compound & symmetry & method & remark & result \\
\hline
orthorhombic Fe2Co2B & Pmmn & DFT (r2SCAN) & - & energy above the lowest-energy combination of other phases 26 meV atom⁻¹ \\
Sn8W8O33 & P1 & r2SCAN+U & - & energy above the lowest-energy combination of other phases 55 meV atom⁻¹ \\
monoclinic AuHf30SbC15Br29 & Cm & DFT (r2SCAN) & with spin-orbit coupling & energy above the lowest-energy combination of other phases 42 meV atom⁻¹ \\
cubic Pd7Pt6Cu19 & Fm-3m & DFT (r2SCAN) & - & energy above the lowest-energy combination of other phases 14 meV atom⁻¹; total density of states (TDOS) at EF 0.33 per eV per atom \\
orthorhombic Mg2CdAs2 & Fdd2 & r2SCAN+rVV10 & - & energy above the lowest-energy combination of other phases 48 meV atom⁻¹ \\
MgCdSe4 & R-3 & r2SCAN+rVV10 & - & energy above the lowest-energy combination of other phases 11 meV atom⁻¹ \\
hexagonal CuFeSc2O5 & P-6m2 & r2SCAN+U & - & energy above the lowest-energy combination of other phases 28 meV atom⁻¹ \\
trigonal Ho2ScHfRe6Os2 & P3m1 & DFT (r2SCAN) & - & energy above the lowest-energy combination of other phases 31 meV atom⁻¹ \\